r2SCAN meta-GGA gives YIG (Fe<sub>5</sub>O<sub>12</sub>Y<sub>3</sub>) a Curie temperature of 581 K, a mean field temperature of 921 K, a Curie Weiss temperature of -1040 K, a spin wave stiffness of 833 meV Å² and an exchange stiffness of 7.0 pJ/m. When it is measured, the Curie temperature is 545 K (garnet, magnetisation versus temperature). When Fe5O12Y3 (amorphous) is measured, the Curie-Weiss temperature is -500 K (twin-roller quenched, susceptibility). r2SCAN+U predicts that rhombohedral BaCr<sub>2</sub>NiO<sub>8</sub> in R-3 has a Curie temperature of 6.0 K, a mean field temperature of 12 K, a Curie Weiss temperature of 12 K, a magnon bandwidth of 4.5 meV, a spin wave stiffness of 4.1 meV Å² and an exchange stiffness of 0.02 pJ/m. r2SCAN+U gives monoclinic CCrNaO<sub>7</sub>P in P2<sub>1</sub> a Curie temperature of 17 K, a mean field temperature of 32 K, a Curie Weiss temperature of 32 K, a magnon bandwidth of 15 meV, a spin wave stiffness of 21 meV Å² and an exchange stiffness of 0.12 pJ/m. r2SCAN meta-GGA predicts that monoclinic Ca<sub>2</sub>GdO<sub>6</sub>Sb in Pc has a Curie temperature of 0.20 K, a mean field temperature of 0.27 K, a Curie Weiss temperature of 0.27 K, a magnon bandwidth of 0.039 meV, a spin wave stiffness of 0.093 meV Å² and an exchange stiffness of 0.00 pJ/m. r2SCAN meta-GGA gives perovskite CuO<sub>3</sub>Se a Curie temperature of 36 K, a mean field temperature of 45 K, a Curie Weiss temperature of 45 K, a magnon bandwidth of 32 meV, a spin wave stiffness of 84 meV Å² and an exchange stiffness of 0.57 pJ/m. Experimentally, CuO3Se (Pnma) has a Curie temperature of 29 K (perovskite). r2SCAN meta-GGA gives cubic AgNi<sub>4</sub>Sc in F-43m a Curie temperature of 161 K, a mean field temperature of 219 K, a Curie Weiss temperature of 219 K and a magnon bandwidth of 534 meV. r2SCAN meta-GGA gives monoclinic Ag<sub>2</sub>F<sub>6</sub>La in C2/m a Curie temperature of 35 K, a mean field temperature of 118 K, a Curie Weiss temperature of 118 K and a magnon bandwidth of 265 meV. r2SCAN meta-GGA predicts that tetragonal NbRu in P4/mmm has a Curie temperature of 106 K, a mean field temperature of 131 K, a Curie Weiss temperature of 131 K and a magnon bandwidth of 237 meV. r2SCAN meta-GGA gives tetragonal CrFr<sub>2</sub>I<sub>4</sub> in I4/mmm a Curie temperature of 320 K, a mean field temperature of 671 K, a Curie Weiss temperature of 671 K and a magnon bandwidth of 169 meV. r2SCAN meta-GGA predicts that orthorhombic PdRu<sub>6</sub>V<sub>5</sub> in Immm has a Curie temperature of 146 K, a mean field temperature of 168 K and a Curie Weiss temperature of 158 K. r2SCAN meta-GGA gives tetragonal FeGa<sub>2</sub>Ni in P4/mmm a Curie temperature of 812 K, a mean field temperature of 1350 K, a Curie Weiss temperature of 1350 K and a magnon bandwidth of 683 meV. r2SCAN+U predicts that triclinic F<sub>6</sub>SrV in P-1 has a Curie temperature of 1.2 K, a mean field temperature of 1.8 K, a Curie Weiss temperature of 1.8 K, a magnon bandwidth of 1.8 meV, a spin wave stiffness of 3.0 meV Å² and an exchange stiffness of 0.01 pJ/m. r2SCAN meta-GGA gives hexagonal CrRu<sub>3</sub> in P6<sub>3</sub>/mmc a Curie temperature of 1150 K, a mean field temperature of 1340 K, a Curie Weiss temperature of 1340 K and a magnon bandwidth of 401 meV. r2SCAN meta-GGA predicts that tetragonal InMoPt<sub>6</sub> in P4/mmm has a Curie temperature of 192 K, a mean field temperature of 323 K, a Curie Weiss temperature of 323 K and a magnon bandwidth of 210 meV. r2SCAN meta-GGA gives cubic Ca<sub>2</sub>O<sub>7</sub>Pt<sub>2</sub> in Fd-3m a Curie temperature of 117 K, a mean field temperature of 200 K, a Curie Weiss temperature of 200 K and a magnon bandwidth of 176 meV. r2SCAN meta-GGA predicts that SrRuO3 in I4/mcm has a Curie temperature of 515 K, a mean field temperature of 757 K, a Curie Weiss temperature of 757 K and a magnon bandwidth of 457 meV. Experiment gives SrRuO3 (Pnma) a Curie-Weiss temperature of 164 K (polycrystal, Curie-Weiss fit). Experiment gives SrRuO3 (perovskite, Pnma) a Curie temperature of 160 K. r2SCAN+U gives triclinic Cs<sub>2</sub>F<sub>12</sub>RbV<sub>3</sub> in P-1 a Curie temperature of 8.3 K, a mean field temperature of 20 K, a Curie Weiss temperature of 19 K, a magnon bandwidth of 11 meV, a spin wave stiffness of 5.5 meV Å² and an exchange stiffness of 0.04 pJ/m. r2SCAN meta-GGA gives orthorhombic Co<sub>6</sub>NbTi<sub>5</sub> in Immm a Curie temperature of 546 K, a mean field temperature of 674 K, a Curie Weiss temperature of 663 K and a magnon bandwidth of 543 meV. r2SCAN+U predicts that trigonal Cl<sub>6</sub>Eu<sub>2</sub>Rb in P-31m has a Curie temperature of 10 K, a mean field temperature of 21 K, a Curie Weiss temperature of 21 K and a magnon bandwidth of 3.4 meV. r2SCAN meta-GGA gives Ba3BiRh2O9 in P-3m1 a Curie temperature of 266 K, a mean field temperature of 613 K, a Curie Weiss temperature of 613 K and a magnon bandwidth of 515 meV. r2SCAN+U gives monoclinic CrMoO<sub>6</sub>Ta in C2/c a Curie temperature of 45 K, a mean field temperature of 100 K, a Curie Weiss temperature of 81 K, a magnon bandwidth of 43 meV, a spin wave stiffness of 8.4 meV Å² and an exchange stiffness of 0.17 pJ/m. r2SCAN meta-GGA gives K3Cd2PtO6 in C2/m a Curie temperature of 134 K, a mean field temperature of 211 K, a Curie Weiss temperature of 211 K and a magnon bandwidth of 175 meV. r2SCAN meta-GGA gives heideite (FeS<sub>4</sub>Ti<sub>2</sub>) a Curie temperature of 389 K, a mean field temperature of 503 K, a Curie Weiss temperature of 503 K and a magnon bandwidth of 170 meV. As measured, FeS4Ti2 (C2/m) has a Curie temperature of 60.2 K. r2SCAN meta-GGA gives Ac2NiCoO6 in R-3 a Curie temperature of 276 K, a mean field temperature of 534 K, a Curie Weiss temperature of 493 K and a magnon bandwidth of 496 meV. r2SCAN+U gives Cr2(PO4)(P2O7) in C2/c a Curie temperature of 124 K, a mean field temperature of 371 K, a Curie Weiss temperature of 371 K, a magnon bandwidth of 159 meV, a spin wave stiffness of 101 meV Å² and an exchange stiffness of 1.1 pJ/m. r2SCAN+U gives monoclinic Li<sub>4</sub>MnO<sub>6</sub>Pt in C2 a Curie temperature of 5.3 K, a mean field temperature of 8.1 K, a Curie Weiss temperature of 8.1 K, a magnon bandwidth of 2.5 meV, a spin wave stiffness of 3.3 meV Å² and an exchange stiffness of 0.04 pJ/m.